DFT results

| compound | symmetry | case | functional | remark | result |
|---|---|---|---|---|---|
| Ti-Co-Pd-Al compound TiCoPdAl | F-43m | - | r²SCAN | - | electron occupation of the 3p subshell per aluminum atom 2.6; occupied Al 3p band centre relative to E_F -3.44 eV |
| aluminum titanium vanadium oxide (AlTiV2O6) | R3 | - | r2SCAN+U | - | magnetic moment 0.00 μB/atom |
| CrMnAlC | P-3m1 | - | r²SCAN | - | formation enthalpy -0.15 eV per atom |
| hafnium zirconium antimonide (HfZr2Sb2) | P4/mbm | - | r²SCAN | - | bare conduction-electron plasma energy E_p 2.44 eV; minimum Drude plasma frequency over polarization directions 2.39 eV; lowest plasmon energy ħω_pl 17.48 eV; opaque-surface solar absorptance α_sol 46 %; daylight transmittance of a 10 nm film 27 %; hyperbolic bandwidth 0.00 eV |
| mercury platinum chloride (HgPtCl5) | C2/c | - | r2SCAN+rVV10 | - | CIE L* 47; CIE a* -2; colour coordinate b* -7; chroma C* 7 |
| C6 Nb1 Si5 | P3m1 | - | r2SCAN+SOC | - | cell volume per atom 11.0 Å³/atom |
| Sc2TaNbGe2 | P-4m2 | - | r²SCAN | - | electric field gradient (EFG) V_zz at germanium nuclei -2.28 ×10²¹ V/m²; asymmetry parameter η of the Ge EFG tensor 0.17; unsigned quadrupole coupling constant (QCC) of Ge 10.8 MHz; frequency of the uppermost Ge NQR line 1.80 MHz |
| thallium niobium selenide (Tl3NbSe4) | I-43m | - | r2SCAN+rVV10 | - | ρ 6.99 g/cm³; signed distance to the hull of all other phases (positive above) -43 meV/atom; cohesive energy 3.76 eV per atom |
| NbHf2Se2Te4 | P3m1 | - | PET-OMat-S (machine-learned potential) | doubtful: it includes the strain energy of another functional's geometry | formation enthalpy -0.68 eV per atom |
| Cr1 O4 Sb1 | Cmmm | - | r2SCAN+U | - | formation enthalpy -1.99 eV per atom |
| K2NdP2S7 | P21/c | (001) surface, ending in S over S and K | r2SCAN+rVV10 | 4f levels left out | computed energy gap at the surface 2.17 eV |
| Mg2 S1 Se2 Zn1 | Cmc2_1 | Li dopant on a Zn site | r2SCAN with HSE06 band edges | further charges may be stable | unpaired-spin count for q = 0 1; unpaired-spin count for q = -1 0.00 |